Simulation summary

Task: estimate the r2SCAN+rVV10 result for monoclinic manganese antimony telluride (space group C2/m).
Answer: C11 53.7 GPa, C12 26.5 GPa, C13 14.5 GPa, C22 68.5 GPa, C23 15.0 GPa and C33 35.3 GPa

Q: What does r2SCAN meta-GGA give for monoclinic IrLi3O4 (space group C2/m)?
A: The electron effective mass at 9° from the normal to the ab plane is 11 m₀, the m_e*[010] is 15 m₀ and the electron effective mass at 9° from the a axis is 24 m₀.

Q: What does RPBE give for D03 trimanganese silicide?
A: The magnetic moment is 0.2 Bohr magnetons per atom.

Task: estimate the r2SCAN meta-GGA result for monoclinic Al5BN5P (space group Cm).
Answer: ρ_calc 3.128 g/cm³, mean distance to the closest neighbouring atom 1.824 Å, unit cell dimension a 16.67 Å, cell length b 3.169 Å, c-axis lattice parameter 4.962 Å and conventional unit-cell parameter β 91.80 °

Task: estimate the r2SCAN meta-GGA result for LaY2Cu2 (space group P4/mbm).
Answer: copper 3d occupation number per atom 9.7 and centre of gravity of the occupied Cu 3d states with respect to the Fermi energy -3.21 eV

Task: estimate the r2SCAN meta-GGA result for a neutral Zn vacancy in ZnGeAs2 (space group P-4m2) (Zn-rich).
Answer: formation energy before relaxation 2.75 eV

Q: What does r2SCAN+rVV10 give for monoclinic Ba6As2PO (space group P21/c)?
A: The principal EFG component V_zz at the O site is 1.56 ×10²¹ V/m², the oxygen electric field gradient (EFG) asymmetry parameter is 0.69, the O NQCC (absolute value) is 0.968 MHz and the highest nuclear quadrupole resonance frequency of oxygen is 0.270 MHz.

Task: estimate the r2SCAN meta-GGA result for tetragonal Nb4Ta6O7 (space group I4/mmm).
Answer: ρ_calc 11.55 g/cm³, formation energy ΔE_cp relative to the most competing phases 28 meV/atom, cohesive energy of the solid 7.28 eV atom⁻¹ and Fermi-level density of states 0.35 per eV per atom